Within HSE06 with spin–orbit coupling, holes in GeAs$_2$Se$_4$ in #166 is found to have a thermoelectric power at room temperature and a carrier density of 1e+18 cm⁻³ of 577 μV K⁻¹, a thermoelectric power at room temperature and a carrier density of 1e+19 cm⁻³ of 380 μV K⁻¹, a thermoelectric power at room temperature and a carrier density of 1e+20 cm⁻³ of 198 μV K⁻¹ and a thermoelectric power at room temperature and a carrier density of 1e+21 cm⁻³ of 67 μV K⁻¹.

Within HSE06 with spin–orbit coupling, free carriers (electrons) in platinum indium gallium oxide (PtIn$_6$Ga$_2$O$_8$) in #225 is found to have a thermoelectric power at room temperature and a carrier density of 1e+18 cm⁻³ of -262 μV K⁻¹, a thermoelectric power at room temperature and a carrier density of 1e+19 cm⁻³ of -100 μV K⁻¹ and a thermoelectric power at room temperature and a carrier density of 1e+20 cm⁻³ of -27 μV K⁻¹.

Within r²SCAN with spin–orbit coupling, free carriers (electrons) in calcium chromium nitride (Ca$_2$CrN$_3$) in #2 (remark: The undoped crystal's own electrons and holes change the coefficient by 10 μV/K or more up to 10¹⁹ per cm³ at 900 K, and the second set's often at heavier doping and lower temperature too. Those values hang on the gap, and on giving electrons and holes the same relaxation time. r2SCAN usually makes a gap too narrow. HSE06 gives these bands a gap of 2.04 eV) is found to have a thermoelectric power at room temperature and a carrier density of 1e+18 cm⁻³ of -636 μV K⁻¹, a thermoelectric power at room temperature and a carrier density of 1e+19 cm⁻³ of -438 μV K⁻¹, a thermoelectric power at room temperature and a carrier density of 1e+20 cm⁻³ of -246 μV K⁻¹ and a thermoelectric power at room temperature and a carrier density of 1e+21 cm⁻³ of -84 μV K⁻¹.

Holes in yttrium aluminum carbide (YAlC) in #63 was studied in HSE06 with spin–orbit coupling, where its thermoelectric power at room temperature and a carrier density of 1e+18 cm⁻³ equals -9 μV K⁻¹, its thermoelectric power at room temperature and a carrier density of 1e+19 cm⁻³ equals -9 μV K⁻¹, its thermoelectric power at room temperature and a carrier density of 1e+20 cm⁻³ equals -10 μV K⁻¹ and its thermoelectric power at room temperature and a carrier density of 1e+21 cm⁻³ equals 4 μV K⁻¹.

Free carriers (electrons) in Ba$_3$Sb$_2$O$_6$ in #2 was studied in HSE06 with spin–orbit coupling, where its thermoelectric power at room temperature and a carrier density of 1e+18 cm⁻³ equals -650 μV K⁻¹, its thermoelectric power at room temperature and a carrier density of 1e+19 cm⁻³ equals -452 μV K⁻¹ and its thermoelectric power at room temperature and a carrier density of 1e+20 cm⁻³ equals -254 μV K⁻¹.

Free carriers (electrons) in LiBaB$_3$S$_6$ in #9 was studied in r²SCAN with spin–orbit coupling, where its thermoelectric power at room temperature and a carrier density of 1e+18 cm⁻³ equals -663 μV K⁻¹, its thermoelectric power at room temperature and a carrier density of 1e+19 cm⁻³ equals -465 μV K⁻¹, its thermoelectric power at room temperature and a carrier density of 1e+20 cm⁻³ equals -268 μV K⁻¹ and its thermoelectric power at room temperature and a carrier density of 1e+21 cm⁻³ equals -78 μV K⁻¹.

Holes in LuAuSi in P-6m2 was studied in r²SCAN with spin–orbit coupling (remark: The undoped crystal's own electrons and holes change the coefficient by 10 μV/K or more up to 10²⁰ per cm³ at 300 K, up to 10²⁰ at 600 K and up to 10²¹ at 900 K, and the second set's often at heavier doping and lower temperature too. Those values, of which some even have their sign reversed, hang on the overlap, and on giving electrons and holes the same relaxation time. r2SCAN can close a real gap. HSE06 gives these bands no gap), where its thermoelectric power at room temperature and a carrier density of 1e+18 cm⁻³ equals -11 μV K⁻¹, its thermoelectric power at room temperature and a carrier density of 1e+19 cm⁻³ equals -11 μV K⁻¹, its thermoelectric power at room temperature and a carrier density of 1e+20 cm⁻³ equals -9 μV K⁻¹ and its thermoelectric power at room temperature and a carrier density of 1e+21 cm⁻³ equals 0 μV K⁻¹.

Holes in SmAgPb intermetallic in #186 was studied in HSE06, where its thermoelectric power at room temperature and a carrier density of 1e+18 cm⁻³ equals -14 μV K⁻¹, its thermoelectric power at room temperature and a carrier density of 1e+19 cm⁻³ equals -14 μV K⁻¹, its thermoelectric power at room temperature and a carrier density of 1e+20 cm⁻³ equals -13 μV K⁻¹ and its thermoelectric power at room temperature and a carrier density of 1e+21 cm⁻³ equals 5 μV K⁻¹.

Free carriers (electrons) in lanthanum titanium oxide (La$_2$Ti$_2$O$_7$) in #12 was studied in HSE06 with spin–orbit coupling, where its thermoelectric power at room temperature and a carrier density of 1e+18 cm⁻³ equals -689 μV K⁻¹, its thermoelectric power at room temperature and a carrier density of 1e+19 cm⁻³ equals -491 μV K⁻¹, its thermoelectric power at room temperature and a carrier density of 1e+20 cm⁻³ equals -294 μV K⁻¹ and its thermoelectric power at room temperature and a carrier density of 1e+21 cm⁻³ equals -114 μV K⁻¹.

Within HSE06 with spin–orbit coupling, free carriers (electrons) in ZnCN$_2$ in #122 is found to have a thermoelectric power at room temperature and a carrier density of 1e+18 cm⁻³ of -462 μV K⁻¹, a thermoelectric power at room temperature and a carrier density of 1e+19 cm⁻³ of -268 μV K⁻¹, a thermoelectric power at room temperature and a carrier density of 1e+20 cm⁻³ of -102 μV K⁻¹ and a thermoelectric power at room temperature and a carrier density of 1e+21 cm⁻³ of -27 μV K⁻¹.

Within r²SCAN with spin–orbit coupling, free carriers (electrons) in barium calcium silicide (BaCaSi) in #129 (remark: The undoped crystal's own electrons and holes change the coefficient by 10 μV/K or more up to 10¹⁸ per cm³ at 300 K, up to 10¹⁹ at 600 K and up to 10¹⁹ at 900 K, and the second set's often at heavier doping and lower temperature too. Those values hang on the gap, and on giving electrons and holes the same relaxation time. r2SCAN usually makes a gap too narrow. HSE06 gives these bands a gap of 0.44 eV) is found to have a thermoelectric power at room temperature and a carrier density of 1e+18 cm⁻³ of -294 μV K⁻¹, a thermoelectric power at room temperature and a carrier density of 1e+19 cm⁻³ of -136 μV K⁻¹ and a thermoelectric power at room temperature and a carrier density of 1e+20 cm⁻³ of -48 μV K⁻¹.

Within HSE06 with spin–orbit coupling, holes in 1T-PtS2 in P-3m1 is found to have a thermoelectric power at room temperature and a carrier density of 1e+18 cm⁻³ of 592 μV K⁻¹, a thermoelectric power at room temperature and a carrier density of 1e+19 cm⁻³ of 395 μV K⁻¹, a thermoelectric power at room temperature and a carrier density of 1e+20 cm⁻³ of 208 μV K⁻¹ and a thermoelectric power at room temperature and a carrier density of 1e+21 cm⁻³ of 55 μV K⁻¹.

Within r²SCAN with spin–orbit coupling, holes in strontium zirconium nitride (SrZrN$_2$) in #166 (remark: The undoped crystal's own electrons and holes change the coefficient by 10 μV/K or more up to 10¹⁸ per cm³ at 600 K and up to 10¹⁹ at 900 K, and the second set's often at heavier doping and lower temperature too. Those values, of which some even have their sign reversed, hang on the gap, and on giving electrons and holes the same relaxation time. r2SCAN usually makes a gap too narrow. HSE06 gives these bands a gap of 1.15 eV) is found to have a thermoelectric power at room temperature and a carrier density of 1e+18 cm⁻³ of 473 μV K⁻¹, a thermoelectric power at room temperature and a carrier density of 1e+19 cm⁻³ of 282 μV K⁻¹, a thermoelectric power at room temperature and a carrier density of 1e+20 cm⁻³ of 122 μV K⁻¹ and a thermoelectric power at room temperature and a carrier density of 1e+21 cm⁻³ of 50 μV K⁻¹.

Within r²SCAN with spin–orbit coupling, holes in Ca3AsP in P21/c (remark: The undoped crystal's own electrons and holes change the coefficient by 10 μV/K or more up to 10¹⁸ per cm³ at 900 K, and the second set's often at heavier doping and lower temperature too. Those values hang on the gap, and on giving electrons and holes the same relaxation time. r2SCAN usually makes a gap too narrow. HSE06 gives these bands a gap of 1.48 eV) is found to have a thermoelectric power at room temperature and a carrier density of 1e+18 cm⁻³ of 552 μV K⁻¹, a thermoelectric power at room temperature and a carrier density of 1e+19 cm⁻³ of 355 μV K⁻¹, a thermoelectric power at room temperature and a carrier density of 1e+20 cm⁻³ of 170 μV K⁻¹ and a thermoelectric power at room temperature and a carrier density of 1e+21 cm⁻³ of 73 μV K⁻¹.

Within HSE06 with spin–orbit coupling, free carriers (electrons) in potassium copper sulfide (KCuS) in #62 is found to have a thermoelectric power at room temperature and a carrier density of 1e+18 cm⁻³ of -455 μV K⁻¹, a thermoelectric power at room temperature and a carrier density of 1e+19 cm⁻³ of -261 μV K⁻¹, a thermoelectric power at room temperature and a carrier density of 1e+20 cm⁻³ of -96 μV K⁻¹ and a thermoelectric power at room temperature and a carrier density of 1e+21 cm⁻³ of -33 μV K⁻¹.

Within r²SCAN with spin–orbit coupling, holes in BPS$_4$ in #23 is found to have a thermoelectric power at room temperature and a carrier density of 1e+18 cm⁻³ of 640 μV K⁻¹, a thermoelectric power at room temperature and a carrier density of 1e+19 cm⁻³ of 442 μV K⁻¹, a thermoelectric power at room temperature and a carrier density of 1e+20 cm⁻³ of 250 μV K⁻¹ and a thermoelectric power at room temperature and a carrier density of 1e+21 cm⁻³ of 85 μV K⁻¹.

Within HSE06, holes in In$_4$GeS$_4$ in #205 is found to have a thermoelectric power at room temperature and a carrier density of 1e+18 cm⁻³ of 615 μV K⁻¹, a thermoelectric power at room temperature and a carrier density of 1e+19 cm⁻³ of 417 μV K⁻¹ and a thermoelectric power at room temperature and a carrier density of 1e+20 cm⁻³ of 225 μV K⁻¹.

Free carriers (electrons) in barium magnesium antimonide (BaMg$_2$Sb$_2$) in #164 was studied in r²SCAN with spin–orbit coupling (remark: The undoped crystal's own electrons and holes change the coefficient by 10 μV/K or more up to 10¹⁸ per cm³ at 900 K, and the second set's often at heavier doping and lower temperature too. Those values hang on the gap, and on giving electrons and holes the same relaxation time. r2SCAN usually makes a gap too narrow. HSE06 gives these bands a gap of 1.14 eV), where its thermoelectric power at room temperature and a carrier density of 1e+18 cm⁻³ equals -524 μV K⁻¹, its thermoelectric power at room temperature and a carrier density of 1e+19 cm⁻³ equals -328 μV K⁻¹, its thermoelectric power at room temperature and a carrier density of 1e+20 cm⁻³ equals -148 μV K⁻¹ and its thermoelectric power at room temperature and a carrier density of 1e+21 cm⁻³ equals -39 μV K⁻¹.

Holes in barium gallium oxide (BaGa$_4$O$_7$) in #31 was studied in HSE06 with spin–orbit coupling, where its thermoelectric power at room temperature and a carrier density of 1e+18 cm⁻³ equals 678 μV K⁻¹, its thermoelectric power at room temperature and a carrier density of 1e+19 cm⁻³ equals 480 μV K⁻¹, its thermoelectric power at room temperature and a carrier density of 1e+20 cm⁻³ equals 286 μV K⁻¹ and its thermoelectric power at room temperature and a carrier density of 1e+21 cm⁻³ equals 111 μV K⁻¹.

Within HSE06 with spin–orbit coupling, holes in BaSrCaSeO6 in F-43m is found to have a thermoelectric power at room temperature and a carrier density of 1e+18 cm⁻³ of 747 μV K⁻¹, a thermoelectric power at room temperature and a carrier density of 1e+19 cm⁻³ of 548 μV K⁻¹, a thermoelectric power at room temperature and a carrier density of 1e+20 cm⁻³ of 352 μV K⁻¹ and a thermoelectric power at room temperature and a carrier density of 1e+21 cm⁻³ of 168 μV K⁻¹.

Free carriers (electrons) in zinc beryllium sulfide (ZnBeS$_2$) in #26 was studied in HSE06 with spin–orbit coupling, where its thermoelectric power at room temperature and a carrier density of 1e+18 cm⁻³ equals -501 μV K⁻¹, its thermoelectric power at room temperature and a carrier density of 1e+19 cm⁻³ equals -306 μV K⁻¹, its thermoelectric power at room temperature and a carrier density of 1e+20 cm⁻³ equals -138 μV K⁻¹ and its thermoelectric power at room temperature and a carrier density of 1e+21 cm⁻³ equals -50 μV K⁻¹.

Holes in Mg2ZrO4 in C2/m was studied in HSE06 with spin–orbit coupling, where its thermoelectric power at room temperature and a carrier density of 1e+18 cm⁻³ equals 568 μV K⁻¹, its thermoelectric power at room temperature and a carrier density of 1e+19 cm⁻³ equals 371 μV K⁻¹, its thermoelectric power at room temperature and a carrier density of 1e+20 cm⁻³ equals 189 μV K⁻¹ and its thermoelectric power at room temperature and a carrier density of 1e+21 cm⁻³ equals 95 μV K⁻¹.

Holes in Ga$_3$PTe$_3$ in #8 was studied in r²SCAN with spin–orbit coupling (remark: The undoped crystal's own electrons and holes change the coefficient by 10 μV/K or more up to 10¹⁹ per cm³ at 300 K, up to 10²⁰ at 600 K and up to 10²⁰ at 900 K, and the second set's often at heavier doping and lower temperature too. Those values, of which some even have their sign reversed, hang on the gap, and on giving electrons and holes the same relaxation time. r2SCAN usually makes a gap too narrow. HSE06 gives these bands a gap of 0.38 eV), where its thermoelectric power at room temperature and a carrier density of 1e+18 cm⁻³ equals -10 μV K⁻¹, its thermoelectric power at room temperature and a carrier density of 1e+19 cm⁻³ equals 203 μV K⁻¹, its thermoelectric power at room temperature and a carrier density of 1e+20 cm⁻³ equals 119 μV K⁻¹ and its thermoelectric power at room temperature and a carrier density of 1e+21 cm⁻³ equals 25 μV K⁻¹.

Electrons in Al2Se2S in Imm2 was studied in r²SCAN with spin–orbit coupling, where its thermoelectric power at room temperature and a carrier density of 1e+18 cm⁻³ equals -399 μV K⁻¹, its thermoelectric power at room temperature and a carrier density of 1e+19 cm⁻³ equals -215 μV K⁻¹, its thermoelectric power at room temperature and a carrier density of 1e+20 cm⁻³ equals -100 μV K⁻¹ and its thermoelectric power at room temperature and a carrier density of 1e+21 cm⁻³ equals -32 μV K⁻¹.